compound  symmetry  case  theory  result
Li2Cu5S5  C2  wavelength: 633, thickness: 10  DFT (PBEsol)  absolute reflectance anisotropy between polarizations at 633 nm 6 points; spectrally averaged (400–700 nm) volume-normalised absorption of a small nanosphere in water 8.9 μm² per μm³; spectrally averaged (700–1350 nm) volume-normalised absorption of a small nanosphere in water 40.6 μm² per μm³; mean interband contribution to Im ε between 800 and 2500 nm 5.2
SrMg5Bi4  P-3m1  holes  HSE06 + SOC  S (600 K, doping 1e+18 cm⁻³) -82 μV/K; S (600 K, doping 1e+19 cm⁻³) -55 μV/K; S (600 K, doping 1e+20 cm⁻³) 95 μV/K
Hf4AuAl3  Pmm2  -  r2SCAN meta-GGA  bare conduction-electron plasma energy Ep 4.17 eV; unscreened plasma energy (minimum over polarisation directions) 2.38 eV; lowest volume plasmon energy Ep 16.19 eV; fraction of incident sunlight absorbed by an opaque specimen 46 %; daylight transmittance of a 10 nm film 31 %; width of the hyperbolic region 0.00 eV
Mn3GeO6  R3  -  r²SCAN+U  3d-projected electron count per Mn site in the occupied bands 5.0; occupied Mn 3d band center relative to the valence band maximum -3.31 eV; 4s-projected electron count per Ge site in the occupied bands 0.6; occupied Ge 4s band center relative to the valence band maximum -8.62 eV; 4p-projected electron count per Ge site in the occupied bands 0.9; occupied Ge 4p band center relative to the valence band maximum -5.88 eV
MgCdHg2Se4  P3m1  biaxial ε∥ = -3%, (0001) plane  r2SCAN meta-GGA  cell volume per atom 27.7 Å³/atom
Ta2MnFe3  R-3m  -  r2SCAN meta-GGA  K0 190 GPa
Pd4Au3Bi2  C2/m  -  r2SCAN meta-GGA  6p-projected electron count per Bi site in the occupied bands 3.1; Bi 6p-band center vs. EF (occupied states) -4.17 eV
SrNb8O14  Pbam  -  r2SCAN meta-GGA  first-neighbor distance r(Nb–O) 1.94 Å; first-neighbor distance r(Sr–O) 2.69 Å